Calculated properties

Within DFT-r2SCAN, Sr₄Ca₈Mg [C2/m, No. 12] is found to have a bulk modulus of 16 GPa.
CaV₃O₈ [P1̄, No. 2] was studied in r2SCAN+U, where its largest atomic moment equals 0.66 μB, its magnetisation equals 0.00 T and its lead of parallel spins over the best other order equals -4 meV per magnetic atom.